First-principles data

Task: estimate the GGA-PBE result for AgAl (space group P213).
Answer: cell volume V (8 atoms) 136.9 Å³

Task: estimate the r²SCAN result for AgIn<sub>3</sub>P<sub>2</sub>Te<sub>2</sub> (space group P-4m2).
Answer: volume of the unit cell (8 atoms) 237.0 Å³

Q: What does r²SCAN give for Na<sub>3</sub>SbS<sub>4</sub> (space group P4<sub>2</sub>/nmc)?
A: The unit cell volume (16 atoms) is 455.0 Å³ and the volume per atom is 28.44 Å³.

Task: estimate the r²SCAN result for Mg<sub>15</sub>Ni<sub>7</sub>Al<sub>8</sub>O<sub>15</sub> (space group P4/mmm).
Answer: volume of the conventional unit cell (45 atoms) 460.8 Å³

Q: What does r²SCAN give for Rh3PtCu4 (space group P2/m)?
A: The volume of the conventional unit cell is 103.9 Å³ and the number of formula units Z is 1.

Task: estimate the HSE result for TaWCo<sub>3</sub>Cu (space group R3m).
Answer: unit-cell volume (hexagonal axes) 236.5 Å³ and number of formula units Z 3

Task: estimate the LDA result for AuGaSSe (space group I2<sub>1</sub>2<sub>1</sub>2<sub>1</sub>).
Answer: unit-cell volume (Z = 4) 352.1 Å³ and volume per atom 22.01 Å³

Q: What does GGA-PBEsol give for tetragonal SrZrO<sub>3</sub> (space group I4/mcm)?
A: The unit-cell volume (20 atoms) is 274.9 Å³.

Q: What does r²SCAN give for SrCa2Cd3O6 (space group C2/m)?
A: The cell volume (24 atoms) is 333.4 Å³.

Task: estimate the LDA result for In<sub>5</sub>AlN<sub>5</sub>P (space group P3m1).
Answer: unit cell volume (12 atoms) 185.7 Å³ and volume per atom 15.47 Å³

Q: What does LDA give for ScGaZnO4 (space group R3m)?
A: The unit cell volume (hexagonal axes, 21 atoms) is 230.8 Å³.

Q: What does r²SCAN give for MnScO<sub>3</sub> (space group P2<sub>1</sub>/c)?
A: The conventional cell volume (Z = 4) is 208.8 Å³.

Task: estimate the r²SCAN result for rocksalt CeTe.
Answer: unit cell volume 267.8 Å³ and number of atoms in the cell 8

Task: estimate the r²SCAN result for Ba<sub>2</sub>Ag<sub>3</sub>InSn<sub>4</sub> (space group P-4m2).
Answer: unit cell volume 275.3 Å³ and number of atoms in the cell 10

Task: estimate the LDA result for TaW (space group R-3m).
Answer: unit cell volume (hexagonal axes) 100.1 Å³ and number of formula units Z 3

Task: estimate the GGA-PBEsol result for HfPdMn (space group I4mm) (remark: not the ground state).
Answer: unit cell volume (Z = 2) 96.38 Å³